Simulation summary

Q: What does r2SCAN+SOC give for tetragonal Cr₃FeIr₁₂ (P4/mmm)?
A: The magnetocrystalline energy is -1.9 meV per magnetic atom.

Q: What does r2SCAN+SOC give for CoNi2Rh (Pmm2)?
A: The magnetocrystalline energy is 0.12 meV per magnetic atom, the hardness parameter κ is 1.15, the upper limit of the energy product is 242 kJ/m³ and the total spin magnetisation (μ₀M_spin) is 1.10 T.